[DFT-r2SCAN] Dy3TaO7 (C222_1, orthorhombic), at T = 300 K: lattice thermal conductivity along the a axis = 2.0 W m⁻¹ K⁻¹, lattice contribution to the b-axis thermal conductivity = 2.4 W m⁻¹ K⁻¹, lattice part of the thermal conductivity along c = 3.2 W m⁻¹ K⁻¹
[DFT-r2SCAN] YWN3 (C2/c), at 600 K: lattice thermal conductivity along the a axis = 3.1 W m⁻¹ K⁻¹, lattice contribution to the b-axis thermal conductivity = 2.6 W m⁻¹ K⁻¹, lattice part of the thermal conductivity along c = 5.1 W m⁻¹ K⁻¹
[r2SCAN+rVV10] Sr3Te2Se (Immm, orthorhombic), at T = 300 K: κ_L = 6.2 W m⁻¹ K⁻¹, κ_lat without phonon-isotope scattering = 6.3 W m⁻¹ K⁻¹, lattice thermal conductivity at a grain size of 100 nm = 4.1 W m⁻¹ K⁻¹, lattice thermal diffusivity = 5.3 mm²/s, constant-volume heat capacity = 1.16 MJ/(m³ K), heat-capacity-weighted phonon–phonon linewidth in per cent of frequency = 1.0
[DFT-r2SCAN] Sr2InOsO6 (P2_1/c, monoclinic), at T = 600 K: lattice thermal conductivity along the a axis = 2.3 W m⁻¹ K⁻¹, lattice contribution to the b-axis thermal conductivity = 2.2 W m⁻¹ K⁻¹, lattice part of the thermal conductivity along c = 2.3 W m⁻¹ K⁻¹
[DFT-r2SCAN] NaHoS2 (R-3m, rhombohedral), at T = 600 K: κ_L = 2.0 W m⁻¹ K⁻¹, κ_lat without phonon-isotope scattering = 2.0 W m⁻¹ K⁻¹, lattice thermal conductivity at a grain size of 100 nm = 1.6 W m⁻¹ K⁻¹, lattice thermal diffusivity = 1.1 mm²/s, constant-volume heat capacity = 1.82 MJ/(m³ K), heat-capacity-weighted phonon–phonon linewidth in per cent of frequency = 5.0
[r2SCAN+rVV10] Cu2BeSnTe4 (I-4, tetragonal), at T = 600 K: lattice thermal conductivity along the a axis = 4.3 W m⁻¹ K⁻¹, lattice contribution to the b-axis thermal conductivity = 4.3 W m⁻¹ K⁻¹, lattice part of the thermal conductivity along c = 3.6 W m⁻¹ K⁻¹
[DFT-r2SCAN] CuCdAlS3 (Cm), at 600 K: lattice thermal conductivity along the a axis = 2.2 W m⁻¹ K⁻¹, lattice contribution to the b-axis thermal conductivity = 3.0 W m⁻¹ K⁻¹, lattice part of the thermal conductivity along c = 2.2 W m⁻¹ K⁻¹
[DFT-r2SCAN] Mg3PtO2(BO3)2 (C2/m, monoclinic), at T = 600 K: κ_L = 11 W m⁻¹ K⁻¹, κ_lat without phonon-isotope scattering = 11 W m⁻¹ K⁻¹, lattice thermal conductivity at a grain size of 100 nm = 7.9 W m⁻¹ K⁻¹, lattice thermal diffusivity = 2.9 mm²/s, constant-volume heat capacity = 3.66 MJ/(m³ K), heat-capacity-weighted phonon–phonon linewidth in per cent of frequency = 2.1
[r2SCAN+rVV10] ordered ZrSe1.5S1.5 (Pm, monoclinic), at T = 600 K: lattice thermal conductivity along the a axis = 3.4 W m⁻¹ K⁻¹, lattice contribution to the b-axis thermal conductivity = 7.3 W m⁻¹ K⁻¹, lattice part of the thermal conductivity along c = 0.66 W m⁻¹ K⁻¹
[DFT-r2SCAN] CaAl2O4 (P2_1/m, monoclinic), at T = 600 K: lattice thermal conductivity along the a axis = 11 W m⁻¹ K⁻¹, lattice contribution to the b-axis thermal conductivity = 7.8 W m⁻¹ K⁻¹, lattice part of the thermal conductivity along c = 5.8 W m⁻¹ K⁻¹
[DFT-r2SCAN] perovskite DyGaO3, at T = 600 K: κ_L = 3.6 W m⁻¹ K⁻¹, κ_lat without phonon-isotope scattering = 3.6 W m⁻¹ K⁻¹, lattice thermal conductivity at a grain size of 100 nm = 2.9 W m⁻¹ K⁻¹, lattice thermal diffusivity = 1.0 mm²/s, constant-volume heat capacity = 3.54 MJ/(m³ K), heat-capacity-weighted phonon–phonon linewidth in per cent of frequency = 5.0
[r2SCAN+rVV10] BaGa2SiSe6 (P1, triclinic), at T = 300 K: lattice thermal conductivity along the a axis = 0.86 W m⁻¹ K⁻¹, lattice contribution to the b-axis thermal conductivity = 0.95 W m⁻¹ K⁻¹, lattice part of the thermal conductivity along c = 0.85 W m⁻¹ K⁻¹
[r2SCAN+rVV10] chalcopyrite CdGeAs2, at T = 600 K: κ_L = 3.0 W m⁻¹ K⁻¹, κ_lat without phonon-isotope scattering = 3.0 W m⁻¹ K⁻¹, lattice thermal conductivity at a grain size of 100 nm = 1.7 W m⁻¹ K⁻¹, lattice thermal diffusivity = 1.8 mm²/s, constant-volume heat capacity = 1.64 MJ/(m³ K), heat-capacity-weighted phonon–phonon linewidth in per cent of frequency = 3.1
[DFT-r2SCAN] In2SnO5 (Cmcm, orthorhombic), at T = 300 K: lattice thermal conductivity along the a axis = 8.1 W m⁻¹ K⁻¹, lattice contribution to the b-axis thermal conductivity = 6.5 W m⁻¹ K⁻¹, lattice part of the thermal conductivity along c = 11 W m⁻¹ K⁻¹
[DFT-r2SCAN] Al3BC3 (P6_3cm, hexagonal), at T = 300 K: lattice thermal conductivity along the a axis = 63 W m⁻¹ K⁻¹, lattice contribution to the b-axis thermal conductivity = 63 W m⁻¹ K⁻¹, lattice part of the thermal conductivity along c = 15 W m⁻¹ K⁻¹
[DFT-r2SCAN] Rb2Sn(IO3)6 (R-3, rhombohedral), at T = 600 K: lattice thermal conductivity along the a axis = 0.86 W m⁻¹ K⁻¹, lattice contribution to the b-axis thermal conductivity = 0.86 W m⁻¹ K⁻¹, lattice part of the thermal conductivity along c = 0.89 W m⁻¹ K⁻¹
[r2SCAN+U] SrMn6O11 (Cmc2_1, orthorhombic), at T = 600 K: lattice thermal conductivity along the a axis = 3.0 W m⁻¹ K⁻¹, lattice contribution to the b-axis thermal conductivity = 1.9 W m⁻¹ K⁻¹, lattice part of the thermal conductivity along c = 2.1 W m⁻¹ K⁻¹
[r2SCAN+rVV10] Sb2Te3 (P-3m1), at 300 K: κ_L = 1.6 W m⁻¹ K⁻¹, κ_lat without phonon-isotope scattering = 1.6 W m⁻¹ K⁻¹, lattice thermal conductivity at a grain size of 100 nm = 1.2 W m⁻¹ K⁻¹, lattice thermal diffusivity = 1.3 mm²/s, constant-volume heat capacity = 1.22 MJ/(m³ K), heat-capacity-weighted phonon–phonon linewidth in per cent of frequency = 3.5 [experimental value: Sb2Te3 (R-3m): thermal conductivity 0.024 W/(cm K) (298 K, lattice part)]
[DFT-r2SCAN] Cu2SO4 (C2/c, monoclinic), at T = 300 K: κ_L = 1.2 W m⁻¹ K⁻¹, lattice thermal conductivity at a grain size of 100 nm = 1.1 W m⁻¹ K⁻¹, constant-volume heat capacity = 2.25 MJ/(m³ K)
[DFT-r2SCAN] ordered In0.5Al0.5N (Pna2_1, orthorhombic), at T = 600 K: lattice thermal conductivity along the a axis = 19 W m⁻¹ K⁻¹, lattice contribution to the b-axis thermal conductivity = 21 W m⁻¹ K⁻¹, lattice part of the thermal conductivity along c = 20 W m⁻¹ K⁻¹
[DFT-r2SCAN] CaAg2V4O12 (P4/nbm, tetragonal), at T = 600 K: κ_L = 1.2 W m⁻¹ K⁻¹, κ_lat without phonon-isotope scattering = 1.2 W m⁻¹ K⁻¹, lattice thermal conductivity at a grain size of 100 nm = 1.1 W m⁻¹ K⁻¹, lattice thermal diffusivity = 0.43 mm²/s, constant-volume heat capacity = 2.70 MJ/(m³ K), heat-capacity-weighted phonon–phonon linewidth in per cent of frequency = 7.5
[DFT-r2SCAN] BiIn2TaO8 (Cmmm, orthorhombic), at T = 300 K: κ_L = 12 W m⁻¹ K⁻¹, κ_lat without phonon-isotope scattering = 12 W m⁻¹ K⁻¹, lattice thermal conductivity at a grain size of 100 nm = 7.9 W m⁻¹ K⁻¹, lattice thermal diffusivity = 4.7 mm²/s, constant-volume heat capacity = 2.53 MJ/(m³ K), heat-capacity-weighted phonon–phonon linewidth in per cent of frequency = 2.1
[r2SCAN+rVV10] ordered Cd0.8Zn0.2Se (R3m, rhombohedral), at T = 300 K: κ_L = 3.9 W m⁻¹ K⁻¹, κ_lat without phonon-isotope scattering = 4.0 W m⁻¹ K⁻¹, lattice thermal conductivity at a grain size of 100 nm = 2.3 W m⁻¹ K⁻¹, lattice thermal diffusivity = 2.7 mm²/s, constant-volume heat capacity = 1.47 MJ/(m³ K), heat-capacity-weighted phonon–phonon linewidth in per cent of frequency = 2.3
[r2SCAN+rVV10] BiScSe3 (R3m, rhombohedral), at T = 300 K: κ_L = 3.3 W m⁻¹ K⁻¹, κ_lat without phonon-isotope scattering = 3.3 W m⁻¹ K⁻¹, lattice thermal conductivity at a grain size of 100 nm = 2.1 W m⁻¹ K⁻¹, lattice thermal diffusivity = 2.2 mm²/s, constant-volume heat capacity = 1.50 MJ/(m³ K), heat-capacity-weighted phonon–phonon linewidth in per cent of frequency = 2.1
[r2SCAN+rVV10] chalcopyrite MgSnAs2, at T = 300 K: lattice thermal conductivity along the a axis = 13 W m⁻¹ K⁻¹, lattice contribution to the b-axis thermal conductivity = 13 W m⁻¹ K⁻¹, lattice part of the thermal conductivity along c = 13 W m⁻¹ K⁻¹
[r2SCAN+U] CaNi3(P2O7)2 (P21/c), at 600 K: κ_L = 2.0 W m⁻¹ K⁻¹, κ_lat without phonon-isotope scattering = 2.0 W m⁻¹ K⁻¹, lattice thermal conductivity at a grain size of 100 nm = 1.8 W m⁻¹ K⁻¹, lattice thermal diffusivity = 0.61 mm²/s, constant-volume heat capacity = 3.25 MJ/(m³ K), heat-capacity-weighted phonon–phonon linewidth in per cent of frequency = 4.0
[DFT-r2SCAN] Tm2O2S (P-3m1, trigonal), at T = 300 K: lattice thermal conductivity along the a axis = 18 W m⁻¹ K⁻¹, lattice contribution to the b-axis thermal conductivity = 18 W m⁻¹ K⁻¹, lattice part of the thermal conductivity along c = 12 W m⁻¹ K⁻¹
[r2SCAN+U] ZnCoSnO4 (Imma, orthorhombic), at T = 600 K: κ_L = 9.6 W m⁻¹ K⁻¹, κ_lat without phonon-isotope scattering = 9.6 W m⁻¹ K⁻¹, lattice thermal conductivity at a grain size of 100 nm = 5.5 W m⁻¹ K⁻¹, lattice thermal diffusivity = 2.9 mm²/s, constant-volume heat capacity = 3.34 MJ/(m³ K), heat-capacity-weighted phonon–phonon linewidth in per cent of frequency = 3.2
[r2SCAN+rVV10] Ba2ZnHfS5 (Cmc21), at 600 K: κ_L = 0.95 W m⁻¹ K⁻¹, κ_lat without phonon-isotope scattering = 0.95 W m⁻¹ K⁻¹, lattice thermal conductivity at a grain size of 100 nm = 0.80 W m⁻¹ K⁻¹, lattice thermal diffusivity = 0.58 mm²/s, constant-volume heat capacity = 1.65 MJ/(m³ K), heat-capacity-weighted phonon–phonon linewidth in per cent of frequency = 7.1
[r2SCAN+U] Fe14O15 (P-1, triclinic), at T = 600 K: κ_L = 3.1 W m⁻¹ K⁻¹, κ_lat without phonon-isotope scattering = 3.1 W m⁻¹ K⁻¹, lattice thermal conductivity at a grain size of 100 nm = 2.6 W m⁻¹ K⁻¹, lattice thermal diffusivity = 0.81 mm²/s, constant-volume heat capacity = 3.81 MJ/(m³ K), heat-capacity-weighted phonon–phonon linewidth in per cent of frequency = 7.4
[r2SCAN+rVV10] Y2Cl3 (C2/m, monoclinic), at T = 300 K: κ_L = 4.1 W m⁻¹ K⁻¹, κ_lat without phonon-isotope scattering = 4.1 W m⁻¹ K⁻¹, lattice thermal conductivity at a grain size of 100 nm = 2.9 W m⁻¹ K⁻¹, lattice thermal diffusivity = 2.7 mm²/s, constant-volume heat capacity = 1.53 MJ/(m³ K), heat-capacity-weighted phonon–phonon linewidth in per cent of frequency = 1.1
[DFT-r2SCAN] SrZn2WN4 (I-42m, tetragonal), at T = 600 K: lattice thermal conductivity along the a axis = 3.9 W m⁻¹ K⁻¹, lattice contribution to the b-axis thermal conductivity = 3.9 W m⁻¹ K⁻¹, lattice part of the thermal conductivity along c = 2.6 W m⁻¹ K⁻¹